{"formula": "Al2SeSCl2", "sg": "#6", "case": "ε_[010] = -1.2%, uniaxial", "xc": "rev-vdW-DF2", "hole mass (harmonic mean over directions) [m_e]": 0.744, "median energy of the optical transitions [eV]": 7.126}
{"formula": "ordered In0.625Al0.375Sb", "sg": "#8", "xc": "DFT (r2SCAN)", "hole mass (harmonic mean over directions) [m_e]": 0.108}